Simulation summary

GAM run on HfZr2NbN4 in Pmmm finished: volume of the unit cell (8 atoms) = 94.52 Å³, volume per atom = 11.81 Å³
r2SCAN+rVV10 run on Zr4NiPd in P4/mmm finished: volume of the conventional unit cell (6 atoms) = 114.4 Å³
DFT-PBEsol run on orthorhombic Ti₁₀Ge₅Si in No. 38 finished: cell volume V = 498.0 Å³, number of formula units Z = 2, volume per atom = 15.56 Å³
MACE-MPA-0+D3(BJ) (machine-learned potential) run on monoclinic yttrium iodide in No. 12 finished: unit-cell volume (16 atoms) = 673.3 Å³